Computed values

formula; symmetry; functional; remark; result
half-Heusler AuGdPb; -; DFT (r2SCAN); -; cell volume V (12 atoms) 320.2 Å³
Pm2Ga2Se; R-3m; HSE06+D3; -; cell volume V (hexagonal axes, 15 atoms) 336.6 Å³
CsLiCdTe2; I-4m2; PBEsol+D3; -; "cell volume V 318.6 Å³; number of formula units Z 2"
Cu3W; Pm-3m, No. 221; hybrid DFT (HSE06); doubtful; "cell volume V (Z = 1) 52.98 Å³; volume per atom 13.25 Å³"
Pt6SbZn; P4/mmm, No. 123; DFT (r2SCAN); -; cell volume V (Z = 1) 125.1 Å³
FeI3 (iron(III) iodide); R-3, No. 148; r2SCAN+U+rVV10; -; "cell volume V (hexagonal axes) 845.8 Å³; number of atoms in the cell 24"
Al2Co3Ge; P4/mmm, No. 123; DFT (LDA); -; cell volume V (6 atoms) 66.23 Å³
Rh3Sc; Pm-3m, No. 221; vdW-DF2; -; "cell volume V 65.44 Å³; number of atoms in the cell 4"
Ba2InTe5Y; Cmc2_1, No. 36; r2SCAN+rVV10; -; "cell volume V 1310 Å³; number of atoms in the cell 36"
ScNbO4 (scandium niobate); Cmmm, No. 65; SevenNet-0 (machine-learned potential); -; cell volume V (12 atoms) 148.1 Å³
Sc6Au5; Immm; DFT (r2SCAN); -; "cell volume V 452.5 Å³; number of formula units Z 2"
O24Sn13; P4_2/m, No. 84; DFT (r2SCAN); -; "cell volume V 950.9 Å³; number of formula units Z 2; volume per atom 12.85 Å³"
MgZr3N; Pm-3m; DFT (r2SCAN); -; cell volume V (Z = 1) 92.25 Å³
GeMg2S4Zn; P4mm, No. 99; DFT (r2SCAN); -; "cell volume V 142.7 Å³; number of atoms in the cell 8; volume per atom 17.84 Å³"
CuPd2Sn; Pmm2, No. 25; DFT (PBEsol); -; cell volume V (Z = 2) 121.1 Å³
Ag3BaP3Ra2; P-62m, No. 189; r2SCAN+rVV10; -; "cell volume V 241.4 Å³; number of formula units Z 1"
Au2BiP; I-42d, No. 122; PET-OMAD-S (machine-learned potential); -; cell volume V (16 atoms) 370.6 Å³
Ag4Br8CdHg; Amm2, No. 38; DFT (r2SCAN); -; "cell volume V 898.3 Å³; number of formula units Z 2"
Al3AsNP; P3m1, No. 156; DFT (LDA); -; cell volume V (6 atoms) 102.8 Å³
Hf2LaNaO6; Fm-3m, No. 225; DFT (PBE); -; cell volume V (40 atoms) 554.7 Å³
Cu6O8Pt; C2/m, No. 12; hybrid DFT (HSE06); -; cell volume V (60 atoms) 737.4 Å³
Ba2HfS4; I4/mmm; hybrid DFT (HSE06); -; "cell volume V 382.2 Å³; number of atoms in the cell 14"
Ca3GeO; Imma, No. 74; DFT (r2SCAN); -; cell volume V (20 atoms) 417.0 Å³
Ge2HgPdY; F222, No. 22; hybrid DFT (HSE06); -; "cell volume V 393.4 Å³; number of atoms in the cell 20"
Na3RbAg2Bi2; Pm; DFT (LDA); -; "cell volume V 225.8 Å³; number of formula units Z 1"
Ag6Zn2Al3; R-3m; DFT (r2SCAN); -; cell volume V (hexagonal axes, 33 atoms) 536.6 Å³
Cs2KNaH4; P2/m; DFT (r2SCAN); -; "cell volume V 197.6 Å³; number of formula units Z 1"
Tl3AsO4 (thallium(I) arsenate); P6_3, No. 173; HSEsol; -; "cell volume V 340.0 Å³; number of formula units Z 2"
ScTa3; P63/mmc; hybrid DFT (HSE06); -; cell volume V (Z = 2) 158.6 Å³
Ca2Mg5Y; I4/mmm, No. 139; DFT (r2SCAN); -; cell volume V (Z = 2) 445.6 Å³
fcc nickel; -; DFT (PBE); -; "cell volume V (4 atoms) 43.53 Å³; volume per atom 10.88 Å³"
Fe(OH)3·H2O; Pc, No. 7; r2SCAN+U+rVV10; -; "cell volume V 138.0 Å³; number of formula units Z 2"